We ran r2SCAN+rVV10 on monoclinic C12H12N2O2 (C2/c) and found that its size of the N NMR quadrupolar coupling C_Q is 1.67 MHz and its maximum nitrogen nuclear quadrupole resonance (NQR) frequency is 1.38 MHz.